DFT results

Crystal  Symmetry  Functional  Remark  Result
AgTmTe2  R3m  r²SCAN+rVV10  -  volume of the unit cell (hexagonal axes) 371.2 Å³; number of atoms in the cell 12; volume per atom 30.93 Å³
erbium niobate  I-4m2  SevenNet-l3i5 (machine-learned potential)  -  volume of the unit cell (Z = 2) 179.5 Å³
Sn4Ir2Mn  R-3m  r²SCAN  not the ground state; doubtful: it relaxed to a cell whose proportions differ from the given one's by over 8%  volume of the unit cell (hexagonal axes, Z = 3) 416.2 Å³
K2PdF6  P-3m1  r²SCAN  -  volume of the unit cell (9 atoms) 130.3 Å³; volume per atom 14.48 Å³
BaCu2O3  P41212  r²SCAN  -  volume of the unit cell 333.8 Å³; number of atoms in the cell 24
BeHf2SiTe  P-6m2  r²SCAN  -  volume of the unit cell 88.80 Å³; number of formula units Z 1
ferroselite (iron diselenide)  -  r²SCAN  -  volume of the unit cell (6 atoms) 98.70 Å³; volume per atom 16.45 Å³
AgPt6Mg  Fm-3m  HSE  -  volume of the unit cell (32 atoms) 491.5 Å³